| formula | symmetry | system | theory | remark | result |
|---|---|---|---|---|---|
| TlAg(BF4)2 | R-3 | - | r2SCAN | - | volume per atom 14.4 Å3/atom |
| zinc-blende GaN | F-43m | - | r2SCAN | - | gravimetric heat capacity at constant volume (298 K) 0.417 kJ/(kg K) |
| C8H5ClAs4 | P-1 | - | PET-OMat-S+D3(BJ) (machine-learned potential) | doubtful: it relaxed to a cell whose proportions differ from the given one's by over 8% | polycrystalline shear modulus in the Voigt-Reuss-Hill approximation 6.85 GPa; Hill Young's modulus EH 17.51 GPa; polycrystalline Poisson's ratio ν (Hill average) 0.278 |
| Ti2NbC | R-3m | - | r2SCAN | - | titanium 3d density of states at the Fermi energy per eV per titanium atom 1.14; niobium 4d density of states at the Fermi energy per eV per niobium atom 1.21; carbon 2p density of states at the Fermi energy per eV per carbon atom 0.10 |
| monoclinic Ag2SiS3(001) on tetragonal MgF2(100) | - | - | r2SCAN+rVV10 | - | ideal work of separation (W_sep) 0.27 J/m2; closest atomic contact across the interface 2.42 Å; interface dipole potential step ΔV -0.17 eV |
| La2NiSnN | P2_1/m | - | r2SCAN | - | electronic density of states at the Fermi level N(EF) 0.34 per eV per atom |
| TaSe2 | P-6m2 | +4.5% biaxial strain in the (0001) plane, other dimensions held | TASK | - | DOS within ~0.4 eV of EF 0.659 states/eV per atom |
| Ba2DyUO6 | I4/m | - | r2SCAN+U shifted to the HSE06 gap | - | n(E ⊥ c) at 589 nm 2.01; index of refraction along c at a wavelength of 589 nm 2.04 |
| Ni2PtAu | Pmmm | - | r2SCAN | - | plasma energy 5.73 eV; root-mean-square Fermi velocity 4.34 ×10⁵ m/s; bulk resistivity × electron mean free path 8.64 ×10⁻¹⁶ Ω m²; minimum unscreened plasma frequency 5.51 eV; maximum plasma frequency 5.86 eV; ρ0λ along the best axis 7.98 ×10⁻¹⁶ Ω m² |
| NbRuRhCu | Pmmm | on the lattice of NbRuNiCu | PBEsol | - | bulk resistivity at room temperature 22.3 μΩ·cm |
| KBiMnBr6 | P-31c | - | r2SCAN+U+rVV10 | - | paramagnetic Curie–Weiss temperature -2.3 K |
| Nb3WSn2 | Amm2 | - | PET-OMat-S (machine-learned potential) | - | lowest zone-center optical phonon frequency (negative if imaginary) 90.96 cm⁻¹ |